DFT results

We ran r2SCAN on Ge4 Sc2 Ta3 (space group P2₁/c, monoclinic) and found that its energy above hull is 0.0 meV/atom, its cohesive energy is 5.96 eV/atom, its states at Fermi level is 0.39 per eV per atom, its unenhanced Sommerfeld coefficient is 8.19 mJ/(mol K²), its density is 9.78 g/cm³ and its formation energy with spin-orbit coupling is -0.688 eV/atom.

We ran r2SCAN on Cu1 Ir3 Ti4 (space group Fmmm, orthorhombic) and found that its energy above hull is 20 meV/atom, its cohesive energy is 6.25 eV/atom, its states at Fermi level is 0.70 per eV per atom, its unenhanced Sommerfeld coefficient is 13.12 mJ/(mol K²), its density is 11.75 g/cm³ and its formation energy with spin-orbit coupling is -0.749 eV/atom.

When Ba3 Ce2 N6 Np1 (space group C2/m, monoclinic) is calculated with r2SCAN, the energy above hull is 17 meV/atom, the cohesive energy is 5.19 eV/atom, the states at Fermi level is 0.60 per eV per atom, the unenhanced Sommerfeld coefficient is 17.0 mJ/(mol K²), the density is 7.72 g/cm³ and the formation energy with spin-orbit coupling is -1.282 eV/atom.

When Mn6RuIr (space group P4/m) is calculated with r2SCAN, the energy above hull is 5 meV/atom, the cohesive energy is 4.35 eV/atom, the states at Fermi level is 0.60 per eV per atom, the unenhanced Sommerfeld coefficient is 11.28 mJ/(mol K²), the density is 9.36 g/cm³ and the formation energy with spin-orbit coupling is -0.249 eV/atom.

When Rh1 Ta4 V3 (space group P4/mmm, tetragonal) is calculated with r2SCAN, the energy above hull is 66 meV/atom, the cohesive energy is 6.60 eV/atom, the states at Fermi level is 0.91 per eV per atom, the unenhanced Sommerfeld coefficient is 17.20 mJ/(mol K²), the density is 13 g/cm³ and the formation energy with spin-orbit coupling is -0.198 eV/atom.

We ran r2SCAN on Ag2 P2 Sr1 (space group I4/mmm, tetragonal) and found that its energy above hull is 71 meV/atom, its cohesive energy is 3.37 eV/atom, its states at Fermi level is 0.30 per eV per atom, its unenhanced Sommerfeld coefficient is 3.55 mJ/(mol K²) and its density is 6.03 g/cm³.

When Ce2 O4 Pu1 Te1 (space group P4/mmm, tetragonal) is calculated with r2SCAN+U, the energy above hull is 15 meV/atom, the states at Fermi level is 0.35 per eV per atom, the unenhanced Sommerfeld coefficient is 6.56 mJ/(mol K²), the density is 8.13 g/cm³ and the states at Fermi level with spin-orbit coupling is 0.29 per eV per atom.

When Ir1 P1 Ru1 (space group F-43m, cubic) is calculated with r2SCAN, the energy above hull is 50 meV/atom, the cohesive energy is 6.04 eV/atom, the states at Fermi level is 0.81 per eV per atom, the unenhanced Sommerfeld coefficient is 5.73 mJ/(mol K²), the density is 12.75 g/cm³ and the formation energy with spin-orbit coupling is -0.424 eV/atom.

We ran r2SCAN on Ca3PdAl3 (space group C2/m) and found that its energy above hull is 66 meV/atom, its cohesive energy is 3.47 eV/atom, its states at Fermi level is 0.54 per eV per atom, its unenhanced Sommerfeld coefficient is 8.82 mJ/(mol K²) and its density is 2.92 g/cm³.

When As2 Ba1 Cu1 Li1 (space group I-4m2, tetragonal) is calculated with r2SCAN, the energy above hull is 6 meV/atom, the cohesive energy is 3.47 eV/atom, the states at Fermi level is 0.11 per eV per atom, the unenhanced Sommerfeld coefficient is 1.30 mJ/(mol K²) and the density is 5.76 g/cm³.

We ran r2SCAN on ZnNi4O8 (space group R-3m) and found that its energy above hull is 31 meV/atom, its cohesive energy is 4.36 eV/atom, its states at Fermi level is 0.04 per eV per atom, its unenhanced Sommerfeld coefficient is 1.3 mJ/(mol K²) and its density is 5.23 g/cm³.

When B2 GdAu is calculated with r2SCAN, the energy above hull is 38 meV/atom, the cohesive energy is 4.57 eV/atom, the states at Fermi level is 0.53 per eV per atom, the unenhanced Sommerfeld coefficient is 2.50 mJ/(mol K²), the density is 12.4 g/cm³ and the formation energy with spin-orbit coupling is -0.865 eV/atom.

We ran r2SCAN on MgGaAlGe (space group R3m) and found that its energy above hull is 113 meV/atom, its cohesive energy is 3.03 eV/atom, its states at Fermi level is 0.19 per eV per atom, its unenhanced Sommerfeld coefficient is 1.76 mJ/(mol K²) and its density is 3.92 g/cm³.

We ran r2SCAN on MgAg2Ga8 (space group C2/m) and found that its energy above hull is 122 meV/atom, its cohesive energy is 2.67 eV/atom, its states at Fermi level is 0.31 per eV per atom, its unenhanced Sommerfeld coefficient is 8.1 mJ/(mol K²) and its density is 6.16 g/cm³.

When Cu4 Si4 Y2 Zr1 (space group Immm, orthorhombic) is calculated with r2SCAN, the energy above hull is 38 meV/atom, the cohesive energy is 5.02 eV/atom, the states at Fermi level is 0.29 per eV per atom, the unenhanced Sommerfeld coefficient is 7.6 mJ/(mol K²) and the density is 5.98 g/cm³.

When Ga6 Ni5 Sc3 (space group Pmmn, orthorhombic) is calculated with r2SCAN, the energy above hull is 30 meV/atom, the cohesive energy is 4.34 eV/atom, the states at Fermi level is 0.55 per eV per atom, the unenhanced Sommerfeld coefficient is 18.1 mJ/(mol K²) and the density is 6.90 g/cm³.